Calculated properties

Ga2 In1 N3 (Cc, monoclinic), n-type carriers / HSE06 with spin–orbit coupling / Seebeck coefficient at 900 K (doping 1e+18 per cm³): -400 μV/K / Seebeck coefficient at 900 K (doping 1e+19 per cm³): -211 μV/K / Seebeck coefficient at 900 K (doping 1e+20 per cm³): -74 μV/K
Bi1 O6 Ti1 U1 (P-31c, trigonal) / r2SCAN+U / magnetic moment: 0.11 μB/atom